DFT results

Zn3(BO3)2 [P-1], electrons | r²SCAN + spin-orbit coupling | highest power factor over relaxation time (300 K) 2.8 ×10¹⁰ W/(m K² s) | highest power factor over relaxation time (600 K) 7.8 ×10¹⁰ W/(m K² s) | highest power factor over relaxation time (900 K) 14 ×10¹⁰ W/(m K² s)
Cu2GeS3 [Imm2], holes | r²SCAN + spin-orbit coupling (remark: The undoped crystal's own electrons and holes change the coefficient by 10 μV/K or more up to 10²⁰ per cm³ at 300 K, up to 10²⁰ at 600 K and up to 10²¹ at 900 K, and the second set's often at heavier doping and lower temperature too. Those values, of which some even have their sign reversed, hang on the overlap, and on giving electrons and holes the same relaxation time. r2SCAN can close a real gap. HSE06 gives these bands a gap of 0.65 eV) | highest power factor over relaxation time (300 K) 7.4 ×10¹⁰ W/(m K² s) | highest power factor over relaxation time (600 K) 14 ×10¹⁰ W/(m K² s) | highest power factor over relaxation time (900 K) 25 ×10¹⁰ W/(m K² s)